Computed values

crystal & space group & system & functional & remark & result \\
\hline
Na$_{3}$BaNiBi$_{5}$ & P4/nmm & - & r2SCAN+rVV10 & - & calculated electronic band gap 0.0 eV \\
Ni$_{3}$Sn(100) & I4/mmm & 3.8 Å film & r2SCAN+rVV10 & - & workfunction 4.7 eV \\
YAuSe$_{2}$ & Pc & - & r2SCAN with spin–orbit coupling & - & spin splitting ΔE$_{VB}$ 64 meV; spin splitting of the conduction band 74 meV \\
defect chalcopyrite HgGa$_{2}$S$_{4}$ & - & electron transport & r2SCAN with spin–orbit coupling & - & thermopower S with 1e+18 carriers/cm³ at 900 K -449 μV K⁻¹; thermopower S with 1e+19 carriers/cm³ at 900 K -257 μV K⁻¹; thermopower S with 1e+20 carriers/cm³ at 900 K -104 μV K⁻¹ \\
La3Ni2Ge4 & C2/m & - & r²SCAN & - & unscreened Drude plasma frequency ħω_p 2.46 eV; minimum unscreened plasma energy over polarizations 1.66 eV; energy of the lowest plasmon mode 13.65 eV; solar absorptance at zero transmittance 52 %; T$_{vis}$ of a 10 nm film 32 %; width of the hyperbolic frequency range 0.00 eV \\
Ta₂CuB₂ & Pmmn, #59 & - & r²SCAN & - & formation energy per atom -0.7 eV/atom \\
Co3PtSi4 & R3 & - & PET-OMat-S (machine-learned potential) & without LO-TO splitting & maximum zone-center phonon frequency (no LO-TO splitting) 393 cm-1 \\
Rb$_{2}$Th$_{2}$S$_{5}$ & Cmce & at 600 K & r2SCAN+rVV10 & - & lattice thermal conductivity (k$_{L}$) 0.92 W m-1 K-1; κ$_{lat}$ without phonon-isotope scattering 0.92 W m-1 K-1; polycrystalline lattice thermal conductivity (100 nm grain size) 0.80 W m-1 K-1; thermal diffusivity of the lattice 0.62 mm²/s; heat capacity at constant volume (C$_{v}$) 1.49 MJ/(m³ K); heat-capacity-weighted mean anharmonic linewidth relative to frequency (%) 7.6 \\
La2PdSn8 & P4/mmm & - & r²SCAN & - & unscreened Drude plasma frequency ħω_p 4.71 eV; minimum unscreened plasma energy over polarizations 4.05 eV; energy of the lowest plasmon mode 13.42 eV; LSPR quality factor −ε′/ε″ (λ = 633 nm) 0.73; solar absorptance at zero transmittance 26 %; T$_{vis}$ of a 10 nm film 19 % \\
AgCuMnCl$_{6}$ & P$\bar{3}$1c & - & r2SCAN+U & - & V/N 22 Å3/atom \\
KUS$_{3}$ & I4/mcm & - & HSE & - & calculated direct band gap 1.68 eV; bandgap calculated with spin–orbit coupling (SOC) 1.38 eV \\
BeZn2P2 & P42/nmc & - & r²SCAN & - & V/N 16 Å3/atom \\
CoAu$_{2}$(CN)$_{8}$·8H$_{2}$O & P$\bar{1}$ & - & r2SCAN+rVV10 & - & C$_{45}$ -2.8 GPa; C$_{46}$ -0.2 GPa; C$_{56}$ -0.1 GPa \\
YMg$_{3}$Pt$_{2}$ & Pmc2$_{1}$ & - & r²SCAN & - & width of the hyperbolic frequency range 0.00 eV; absorptive part ε$_{2}$ of the interband dielectric function averaged from 800 to 2500 nm 39 \\
HoNiGa & Pnma & - & r²SCAN & - & incompressibility 102 GPa \\
Ca$_{5}$Si$_{2}$Bi & I4/mcm & - & r²SCAN & metallic, and in good metals electrons carry most of the heat & Pugh ratio (K/G) 1.28; longitudinal speed of sound 5.02 km/s; shear sound velocity 3.11 km/s; average acoustic velocity 3.43 km/s; Debye temperature 334 K; minimum lattice thermal conductivity 0.67 W m-1 K-1 \\